HSE06 predicts that the (Ca$_{Hf}$ + Li$_{i}$) complex in monoclinic HfO$_2$ (remark: the host may rearrange around Ca_Hf–Li_i(+1); the host may rearrange around Ca_Hf(0)) has an E$_b$ (energy cost of separating the pair) for Fermi level at the host's own trapped hole's level of 0.16 eV.
PBE0 predicts that Ca on Zr's site next to Ge on Zr's site in monoclinic ZrO2 (P21/c) has an E$_b$ (energy cost of separating the pair) for (Ca$_{Zr}$-Ge$_{Zr}$)$^{2-}$ from Ca$_{Zr}^{2-}$ + Ge$_{Zr}^{0}$ of 0.42 eV and an E$_b$ (energy cost of separating the pair) for (Ca$_{Zr}$-Ge$_{Zr}$)$^{4-}$ from Ca$_{Zr}^{2-}$ + Ge$_{Zr}^{2-}$ of -0.45 eV.